First-principles data

According to r2SCAN, ZrTi2AuN (P4/mmm) has a mean Bader basin volume (Zr) of 13.2 Å³, a mean Bader basin volume (Ti) of 10.9 Å³, a mean Bader basin volume (Au) of 29.3 Å³ and a mean Bader basin volume (N) of 11.7 Å³.